Computed values

trigonal Fe7Se8 in P3121 / r2SCAN / electron density of states mass: 1.7 m_e / effective density of conduction states at 300 K: 5.5e+19 per cm³ / distance to the next conduction band of its spin: 0.00 eV / distance to the conduction bottom of the other spin: 0.13 eV / hole mass: 2.5 m_e / hole density of states mass: 4.0 m_e
monoclinic Rb3Ce2CrS6 in C2/m / r²SCAN+rVV10 / electron density of states mass: 5.0 m_e / effective density of conduction states at 300 K: 2.8e+20 per cm³ / distance to the next conduction band of its spin: 0.00 eV / distance to the conduction bottom of the other spin: 0.52 eV / hole mass: 48 m_e / hole density of states mass: 14 m_e
CsPdCl3 in Pm-3m / r²SCAN+rVV10 / electron density of states mass: 1.6 m_e / effective density of conduction states at 300 K: 5.2e+19 per cm³ / distance to the next conduction band of its spin: 1.68 eV / hole mass: 0.30 m_e / hole density of states mass: 3.7 m_e / effective density of valence states at 300 K: 1.8e+20 per cm³
tetragonal Ba4CrAs4 in P42/nmc / r²SCAN+rVV10 / electron density of states mass: 2.2 m_e / effective density of conduction states at 300 K: 8e+19 per cm³ / distance to the next conduction band of its spin: 0.00 eV / hole mass: 2.1 m_e / hole density of states mass: 3.0 m_e / effective density of valence states at 300 K: 1.3e+20 per cm³
tetragonal CeTeCl in P4/nmm / r²SCAN+rVV10 / electron density of states mass: 1.1 m_e / effective density of conduction states at 300 K: 2.7e+19 per cm³ / distance to the next conduction band of its spin: 0.05 eV / hole mass: 4.3 m_e / hole density of states mass: 3.6 m_e / effective density of valence states at 300 K: 1.7e+20 per cm³
monoclinic K3Sm2HoTe6 in C2/m / r²SCAN+rVV10 / electron density of states mass: 1.3 m_e / effective density of conduction states at 300 K: 3.9e+19 per cm³ / distance to the next conduction band: 0.23 eV / hole mass: 0.52 m_e / hole density of states mass: 0.99 m_e / effective density of valence states at 300 K: 2.5e+19 per cm³
monoclinic (HCl)(HI) in Cm / r²SCAN+rVV10 / electron density of states mass: 0.99 m_e / effective density of conduction states at 300 K: 2.5e+19 per cm³ / distance to the next conduction band: 0.84 eV / hole mass: 1.3 m_e / hole density of states mass: 2.5 m_e / effective density of valence states at 300 K: 1e+20 per cm³
triclinic CsAs2S4 in P-1 / r²SCAN+rVV10 / electron density of states mass: 1.4 m_e / effective density of conduction states at 300 K: 4.3e+19 per cm³ / distance to the next conduction band: 0.12 eV / hole mass: 1.9 m_e / hole density of states mass: 3.5 m_e / effective density of valence states at 300 K: 1.7e+20 per cm³
monoclinic C4SBr4 in Pc / r²SCAN+rVV10 / electron density of states mass: 1.6 m_e / effective density of conduction states at 300 K: 5e+19 per cm³ / distance to the next conduction band: 0.15 eV / hole mass: 6.0 m_e / hole density of states mass: 11 m_e / effective density of valence states at 300 K: 8.7e+20 per cm³
monoclinic K4As2O7 in C2/c / r2SCAN / electron density of states mass: 0.52 m_e / effective density of conduction states at 300 K: 9.4e+18 per cm³ / distance to the next conduction band: 0.74 eV / hole density of states mass: 29 m_e / effective density of valence states at 300 K: 3.9e+21 per cm³ / distance to the next valence band: 0.00 eV
orthorhombic Rb2K2P3 in Cmcm / r²SCAN+rVV10 / electron density of states mass: 1.6 m_e / effective density of conduction states at 300 K: 5.1e+19 per cm³ / distance to the next conduction band of its spin: 0.07 eV / hole mass: 2.3 m_e / hole density of states mass: 2.4 m_e / effective density of valence states at 300 K: 9.3e+19 per cm³
triclinic C13H9CuN3O3S2 in P-1 / r²SCAN+rVV10 / electron density of states mass: 9.0 m_e / effective density of conduction states at 300 K: 6.8e+20 per cm³ / distance to the next conduction band of its spin: 0.06 eV / distance to the conduction bottom of the other spin: 0.45 eV / hole density of states mass: 12 m_e / effective density of valence states at 300 K: 1.1e+21 per cm³
Mn3Si2Te6 in P-31c / r²SCAN+rVV10 / electron density of states mass: 0.80 m_e / effective density of conduction states at 300 K: 1.8e+19 per cm³ / distance to the next conduction band of its spin: 0.00 eV / distance to the conduction bottom of the other spin: 0.16 eV / hole mass: 0.46 m_e / hole density of states mass: 0.57 m_e
monoclinic Am3NbO6 in P21/c / r2SCAN / electron density of states mass: 17 m_e / effective density of conduction states at 300 K: 1.8e+21 per cm³ / distance to the next conduction band of its spin: 0.00 eV / hole mass: 14 m_e / hole density of states mass: 17 m_e / effective density of valence states at 300 K: 1.8e+21 per cm³
monoclinic NaYZrS4 in P2/m / r2SCAN / electron density of states mass: 1.1 m_e / effective density of conduction states at 300 K: 2.9e+19 per cm³ / distance to the next conduction band: 0.97 eV / hole mass: 0.76 m_e / hole density of states mass: 1.6 m_e / effective density of valence states at 300 K: 5.3e+19 per cm³
orthorhombic MgS (magnesium sulfide) in Pmmn / r2SCAN / electron density of states mass: 0.31 m_e / effective density of conduction states at 300 K: 4.3e+18 per cm³ / distance to the next conduction band: 0.45 eV / hole mass: 2.1 m_e / hole density of states mass: 5.2 m_e / effective density of valence states at 300 K: 3e+20 per cm³
tetragonal CuMgRhF6 in P42nm / r2SCAN / electron density of states mass: 4.4 m_e / effective density of conduction states at 300 K: 2.3e+20 per cm³ / distance to the next conduction band: 0.00 eV / distance to the next valence band: 0.00 eV
monoclinic Sn4GeS6 in Cc / r²SCAN+rVV10 / electron density of states mass: 1.4 m_e / effective density of conduction states at 300 K: 4.1e+19 per cm³ / distance to the next conduction band: 0.00 eV / hole mass: 1.8 m_e / hole density of states mass: 4.2 m_e / effective density of valence states at 300 K: 2.1e+20 per cm³